With r2SCAN+rVV10, we obtain for K2BiNpS4 [P2/m] a volume of 27.0 A^3/atom.
With r2SCAN+U, we obtain for NiMn2(PO4)3 [C2] an electron effective mass perpendicular to the bc plane of 0.80 m_e, an electron m* (∥ c) of 2.8 m_e and an electron effective mass m_e* along the b direction of 3.1 m_e.
With HSE06 hybrid DFT, we obtain for CaAu2Si2 [I4/mmm] (at the lattice parameters of CaAu2Ge2) a lowest zone-centre optic mode frequency (negative when imaginary) of 25.74 cm^-1.
Calculations on Zr-site Ni in BaZrO3 (barium zirconate) [I4/mcm] with r2SCAN with HSE06 band edges (remark: further charges may be stable) yield a (2+/0) charge transition level above the VBM of 0.84 eV, a (2+/0) charge transition level below the CBM of 3.86 eV, a (0/2-) charge transition level above the VBM of 1.68 eV and a (0/2-) charge transition level below the CBM of 3.02 eV.